{"formula": "MnSnS2", "sg": "C2/m", "xc": "DFT-PBEsol", "magnetic moment [μB/formula unit]": 0.00}
{"formula": "MgNiSi2O6", "sg": "#15", "xc": "r²SCAN+U", "magnetic moment [μB/formula unit]": 0.00}
{"formula": "Co2PtNi", "sg": "#123", "xc": "DFT-PBEsol", "net moment per formula unit [μB]": 4.58}
{"formula": "rock-salt manganese monoxide", "xc": "BLYP", "remark": "in its own antiferromagnetic order", "magnetic moment [μB/formula unit]": 0.00}